DFT results

Within DFT (r2SCAN), Mn4N3 (I4/mmm) is found to have a net moment of 0.1 μB/atom.
The (107) surface of Zr2Cu (I4/mmm) was studied in DFT (r2SCAN), where its surface energy equals 1.9 J/m2.
Ga3Ta (I4/mmm) was studied in DFT (r2SCAN), where its permittivity at 633 nm (ε1) equals 22 and its permittivity at 633 nm (ε2) equals 24.
Within DFT (r2SCAN), Rh2Mg3Y4 (P2/m) is found to have a states at the Fermi level of 0.75 per eV per atom.
Fe10VMn (C2/m) was studied in MS-PBEl (remark: doubtful), where its density of states within about 0.4 eV of the Fermi level equals 0.740 states/eV per atom, its spin polarisation near the Fermi level equals 29.75 % and its largest spin moment on one atom equals 2.275 μB.
monolayer WSSe (S side down) on Mo(111) was studied in r2SCAN+rVV10 with HSE06 band edges (remark: the sheet didn't stay whole; this method failed a lab check: a barrier's change between two contacts, against spectra), where its electron barrier equals 0.748 eV and its hole barrier equals 1.18 eV.
Within HSE03, La substituting for Ba in Ba2MgPd4In3 (C222) (1 in 6) is found to have a density of states within about 0.4 eV of the Fermi level of 0.489 states/eV per atom.
Within r2SCAN+rVV10, Ce2CaCs2Se6 (C2/m) is found to have a mean Bader basin volume (Cs) of 39.1 Å³, a mean Bader basin volume (Ca) of 14.2 Å³, a mean Bader basin volume (Ce) of 19.6 Å³ and a mean Bader basin volume (Se) of 39.8 Å³.
Within r2SCAN+SOC, ZnGeAsP (Cc) is found to have a undoped conductivity over relaxation time (best conducting, 600 K) of 0.00011 ×10¹⁸ per Ω m s, a undoped conductivity over relaxation time (best conducting, 900 K) of 0.0096 ×10¹⁸ per Ω m s, a undoped conductivity over relaxation time (second, 600 K) of 0.00010 ×10¹⁸ per Ω m s, a undoped conductivity over relaxation time (second, 900 K) of 0.0091 ×10¹⁸ per Ω m s, a undoped conductivity over relaxation time (third, 600 K) of 9.1e-05 ×10¹⁸ per Ω m s and a undoped conductivity over relaxation time (third, 900 K) of 0.0089 ×10¹⁸ per Ω m s.
Within DFT (r2SCAN), Zr2Y3N4 (P-3m1) is found to have a density of 6.13 g/cm³, an energy above competing phases of 45 meV/atom, a cohesive energy of 6.49 eV/atom and a states at Fermi level of 0.22 per eV per atom.
MgFeAlO4 (P4122) was studied in r2SCAN+U, where its mean electron mass equals 10.00 m_e.
Within r2SCAN+rVV10, BiPdTi2 (P-3m1) is found to have a plasma frequency of 2.32 eV, a rms Fermi velocity of 2.63 ×10⁵ m/s, a resistivity times mean free path of 27.7 ×10⁻¹⁶ Ω m², a lowest plasma frequency of 2.28 eV, a highest plasma frequency of 2.40 eV and a resistivity times mean free path along best axis of 26.7 ×10⁻¹⁶ Ω m².
Within DFT (r2SCAN), AuScSb2 (P4/nmm) is found to have an elastic constant (C11) of 115 GPa, an elastic constant (C12) of 75.7 GPa, an elastic constant (C13) of 68.0 GPa, an elastic constant (C33) of 85.0 GPa, an elastic constant (C44) of 20.0 GPa and an elastic constant (C66) of 30.5 GPa.
Within r2SCAN+rVV10, tungsten ditelluride (WTe2) (R3m) (for T = 600 K) is found to have a frequency below which heat is carried (50%) of 47 cm-1 and a frequency below which heat is carried (90%) of 87 cm-1.
GaIr2Mn (P4/mmm) was studied in BLYP, where its density of states within about 0.2 eV of the Fermi level equals 0.476 states/eV per atom, its spin polarisation near the Fermi level equals 93.30 % and its largest spin moment on one atom equals 3.349 μB.
Within DFT (r2SCAN), LaMnNiGe2 (I-4m2) is found to have a colour CIELAB (L*) of 75, a colour CIELAB (a*) of -1, a colour CIELAB (b*) of 1 and a colour CIELAB (C*) of 1.
VMg4O5 (P63/mmc) was studied in r2SCAN+U, where its volume equals 9 Å³/atom.
Within DFT (r2SCAN), Sc3N2S (P-3m1) is found to have a mean Bader charge (Sc) of 1.77 e, a mean Bader charge (N) of -1.96 e and a mean Bader charge (S) of -1.40 e.
Within DFT-PBEsol, Y2Zn (P4/mmm) is found to have a resistivity times mean free path, ρλ (in the basal plane) of 15.32 10⁻¹⁶ Ω m², a resistivity times mean free path, ρλ (along c) of 22.23 10⁻¹⁶ Ω m², a Poisson's ratio (Hill average) of 0.267, a longitudinal speed of sound in a polycrystal of 4.145 km/s, a transverse speed of sound in a polycrystal of 2.337 km/s and an elastic Debye temperature of 264.9 K.
MnRhTiS4 (Cm) was studied in DFT (r2SCAN), where its resistivity times mean free path along worst axis equals 159 ×10⁻¹⁶ Ω m² and its spin polarisation of current equals -98 %.
RhDyGe (Pnma) was studied in DFT (r2SCAN), where its unscreened plasma energy of free electrons equals 3.08 eV, its least unscreened plasma energy over polarisations equals 2.66 eV, its lowest plasmon equals 16.21 eV, its sunlight absorbed by an opaque piece equals 50 %, its daylight through a 10 nm film equals 29 % and its width of hyperbolic range equals 0.00 eV.
AlBeMgCuS4 (Pc) was studied in r2SCANh, where its net moment equals 0.0 μB/atom.
Within r2SCAN+rVV10, V2CoS6 (C2/m) is found to have a states at the Fermi level of 0.15 per eV per atom.
the SnCu4P10(0001) surface (R3m) was studied in DFT (r2SCAN), where its surface energy equals 0.7 J/m2.